compound, space group, theory, result
Sc2Pd9In, P4/mmm, DFT (r2SCAN), E above hull 3 meV per atom; atomization energy per atom 4.69 eV per atom; electronic DOS g(E_F) 0.59 per eV per atom; band-structure Sommerfeld coefficient γ_band 16.6 mJ/(mol K²); mass per unit volume 10.18 g/cm³
Nb2RhPt6, C2/m, DFT (r2SCAN), E above hull 37 meV per atom; atomization energy per atom 6.44 eV per atom; electronic DOS g(E_F) 0.51 per eV per atom; band-structure Sommerfeld coefficient γ_band 10.71 mJ/(mol K²); mass per unit volume 17.38 g/cm³; formation energy with SOC -0.598 eV per atom
Y4InSn3, Pmm2, DFT (r2SCAN), E above hull 19 meV per atom; atomization energy per atom 4.39 eV per atom; electronic DOS g(E_F) 0.58 per eV per atom; band-structure Sommerfeld coefficient γ_band 10.88 mJ/(mol K²); mass per unit volume 6.19 g/cm³; formation energy with SOC -0.811 eV per atom
NiPdF2, R-3m, r²SCAN+U+rVV10, E above hull 533 meV per atom; electronic DOS g(E_F) 0.82 per eV per atom; band-structure Sommerfeld coefficient γ_band 7.72 mJ/(mol K²); mass per unit volume 6.03 g/cm³
La3Ni2Rh7, R-3m, DFT (r2SCAN), E above hull 5 meV per atom; atomization energy per atom 5.48 eV per atom; electronic DOS g(E_F) 0.79 per eV per atom; band-structure Sommerfeld coefficient γ_band 22.3 mJ/(mol K²); mass per unit volume 9.97 g/cm³
K8In11, R-3c, DFT (r2SCAN), E above hull 0.0 meV per atom; atomization energy per atom 2.01 eV per atom; electronic DOS g(E_F) 0.43 per eV per atom; band-structure Sommerfeld coefficient γ_band 19.4 mJ/(mol K²); mass per unit volume 3.55 g/cm³
Nb4ZnC2P, P-6m2, DFT (r2SCAN), E above hull 54 meV per atom; atomization energy per atom 6.39 eV per atom; electronic DOS g(E_F) 0.29 per eV per atom; band-structure Sommerfeld coefficient γ_band 5.44 mJ/(mol K²); mass per unit volume 7.23 g/cm³
Ca12Zn5In, Immm, DFT (r2SCAN), E above hull 14 meV per atom; atomization energy per atom 2.14 eV per atom; electronic DOS g(E_F) 0.67 per eV per atom; band-structure Sommerfeld coefficient γ_band 28.4 mJ/(mol K²); mass per unit volume 2.74 g/cm³
Zn3GaO4, I-42m, DFT (r2SCAN), E above hull 132 meV per atom; atomization energy per atom 3.89 eV per atom; electronic DOS g(E_F) 0.10 per eV per atom; band-structure Sommerfeld coefficient γ_band 1.84 mJ/(mol K²); mass per unit volume 5.65 g/cm³
Ba3Ag2Ge4, C2/m, DFT (r2SCAN), E above hull 35 meV per atom; atomization energy per atom 3.59 eV per atom; electronic DOS g(E_F) 0.55 per eV per atom; band-structure Sommerfeld coefficient γ_band 11.61 mJ/(mol K²); mass per unit volume 5.93 g/cm³
ScTi2, Cmcm, DFT (r2SCAN), E above hull 58 meV per atom; atomization energy per atom 4.41 eV per atom; electronic DOS g(E_F) 0.46 per eV per atom; band-structure Sommerfeld coefficient γ_band 3.24 mJ/(mol K²); mass per unit volume 3.94 g/cm³
LaCoRhGa2, P21/m, DFT (r2SCAN), E above hull 113 meV per atom; atomization energy per atom 4.54 eV per atom; electronic DOS g(E_F) 0.58 per eV per atom; band-structure Sommerfeld coefficient γ_band 6.80 mJ/(mol K²); mass per unit volume 8.11 g/cm³